Simulation summary

PBEsol run on Ag3 Au1 (space group R-3m, no. 166) finished: unit-cell volume (hexagonal axes) = 200.5 Å³, number of atoms in the cell = 12
LDA run on Bi2 S3 (space group R-3m, no. 166) finished: conventional cell volume (hexagonal axes) = 370.6 Å³, number of formula units Z = 3
r²SCAN+rVV10 run on As4 Ga2 Mg1 Si1 (space group I-42m, no. 121) finished: unit cell volume (16 atoms) = 366.2 Å³
PBE run on Hf1 N3 Nb1 Ta1 (space group I4mm, no. 107) finished: unit cell volume = 133.8 Å³, number of formula units Z = 2
PET-MAD-S 1.6 (machine-learned potential) run on Hf2 N2 Se1 (space group Immm, no. 71) finished: unit cell volume = 175.1 Å³, number of formula units Z = 2, volume per atom = 17.51 Å³
CHGNet 0.3.0 (machine-learned potential) run on Co (space group Fm-3m, no. 225) finished: unit-cell volume = 43.04 Å³, number of atoms in the cell = 4, volume per atom = 10.76 Å³
HSEsol run on LiZnGa3As4 (space group P-42m) finished: unit-cell volume (9 atoms) = 184.4 Å³
r²SCAN+D4 run on Cu1 F31 Ge16 (space group P1, no. 1) finished: volume of the conventional unit cell (48 atoms) = 763.7 Å³
r2SCAN run on Ba1 In2 Pd1 Pt1 (space group P4/nmm, no. 129) finished: cell volume V (10 atoms) = 245.7 Å³
r2SCAN run on Fe4MnPdPt4Ni2 (space group P4mm) finished: volume of the conventional unit cell (12 atoms) = 161.8 Å³, volume per atom = 13.48 Å³
r2SCAN run on In1 Pt4 Y1 (space group Cmc2_1, no. 36) finished: cell volume V = 436.3 Å³, number of formula units Z = 4
PBEsol run on Ge1 Sn1 (space group P3m1, no. 156) finished: cell volume = 228.6 Å³, number of formula units Z = 4
HSE06+D3 run on At1 I1 N2 Zr2 (space group C2/c, no. 15) finished: unit cell volume = 603.3 Å³, number of formula units Z = 4
r2SCAN run on Ni3 Si3 Ta4 V2 (space group Pm, no. 6) finished: cell volume V = 162.7 Å³, number of atoms in the cell = 12
LDA run on AlBP2 (space group R3m) finished: volume of the unit cell (hexagonal axes) = 187.1 Å³, number of atoms in the cell = 12
PET-MAD-S 1.6+D3(BJ) (machine-learned potential) run on Br2 Cl2 Zr1 (space group P2/c, no. 13) finished: unit-cell volume (10 atoms) = 301.0 Å³
GFN1-xTB (tight binding) run on ZrS (space group P4/nmm) finished: volume of the unit cell = 80.30 Å³, number of formula units Z = 2
PBE run on HfSiO4 (space group Cmmm) finished: cell volume V = 125.0 Å³, number of formula units Z = 2
r²SCAN+U run on Ca3 Cu8 O11 (space group P2/m, no. 10) finished: unit-cell volume = 263.8 Å³, number of atoms in the cell = 22, volume per atom = 11.99 Å³
CHGNet 0.3.0 (machine-learned potential) run on ordered Sr0.5Ca0.5CrO4 (space group C2/m, no. 12) finished: volume of the unit cell = 374.5 Å³, number of atoms in the cell = 24, volume per atom = 15.60 Å³
MACE-MPA-0 (machine-learned potential) run on Pb1 Pd3 (space group R-3m, no. 166) finished: unit cell volume (hexagonal axes) = 209.8 Å³, number of atoms in the cell = 12
r2SCAN run on Cd2 F13 Tl5 (space group I4/mmm, no. 139) finished: volume of the conventional unit cell (Z = 2) = 642.0 Å³
r²SCAN+D4 run on Ge1 S1 Se1 (space group P2_1/c, no. 14) finished: cell volume V = 313.6 Å³, number of formula units Z = 4, volume per atom = 26.13 Å³
r²SCAN+rVV10 run on Ba1 O6 Rb2 Se2 (space group R-3m, no. 166) finished: unit cell volume (hexagonal axes) = 884.7 Å³, number of formula units Z = 3
r²SCAN+D3(BJ)-ATM run on Se5 Ta1 (space group Cmcm, no. 63) finished: unit cell volume = 599.4 Å³, number of atoms in the cell = 24
r2SCAN run on Ge2 K2 O7 Pb2 (space group R-3m, no. 166) finished: unit cell volume (hexagonal axes) = 743.3 Å³, number of atoms in the cell = 39
PBEsol run on Nb2 Ti1 (space group P6_3/mmc, no. 194) finished: unit cell volume (Z = 4) = 216.5 Å³
r2SCAN run on Ga1 In3 P4 (space group Cm, no. 8) finished: volume of the unit cell = 388.8 Å³, number of formula units Z = 2, volume per atom = 24.30 Å³
PBEsol run on Ag3 Mo1 S4 (space group Fmm2, no. 42) finished: unit cell volume = 698.3 Å³, number of formula units Z = 4, volume per atom = 21.82 Å³
PBEsol run on B1 Nb2 (space group P-3m1, no. 164) finished: volume of the unit cell (Z = 1) = 43.07 Å³, volume per atom = 14.36 Å³
MS1 run on Mo2 Si3 Ta1 (space group Amm2, no. 38) finished: unit cell volume = 175.6 Å³, number of formula units Z = 2
LDA run on Mg1 Pt2 (space group P-62m, no. 189) finished: unit cell volume (6 atoms) = 89.10 Å³, volume per atom = 14.85 Å³